Calculations on WRh3 in Pm-3m, no. 221 with mBEEF yield a cell volume of 55.24 Å³ and a number of formula units Z of 1. Calculations on Pt2Cu3 in P63/mmc, no. 194 with r2SCAN yield a unit-cell volume (10 atoms) of 132.8 Å³.